According to r2SCAN+rVV10, F$\bar{4}$3m InP(111)A on top of R$\bar{3}$c Al$_{2}$O$_{3}$(0001), lattice match 2 has an ideal work of separation (W$_{sep}$) of 1.20 J/m², a shortest interfacial contact distance of 2.35 Å and a potential step due to the interface dipole of 0.886 eV. According to DFT-r2SCAN, Fe$_{3}$CoGa [Cm, No. 8] has a net spin moment of 1.91 μB per atom.